Computed values

1. cubic perovskite lead metastannate: PBEsol unit-cell volume 69.28 Å³, number of atoms in the cell 5, volume per atom 13.86 Å³
2. calcium chloride iodide (CaICl) in P4/nmm: r2SCAN unit-cell volume 172.7 Å³, number of formula units Z 2
3. LiTcO4 in Cmcm: r2SCAN unit-cell volume (Z = 4) 313.4 Å³
4. PoSe₂ in C2/m: rVV10 unit-cell volume (Z = 2) 178.9 Å³
5. Ca2Pt5AuAl4 in Cmmm: optB88-vdW unit-cell volume 438.3 Å³, number of formula units Z 2
6. ZnCu₃Sr₂Ge₄ in P4̄m2: r2SCAN unit-cell volume (Z = 1) 187.4 Å³
7. PdNb₂ in C2/m: r2SCAN unit-cell volume 100.7 Å³, number of formula units Z 2, volume per atom 16.78 Å³
8. SnCuO2 in P4/nmm: PBEsol unit-cell volume (Z = 2) 126.3 Å³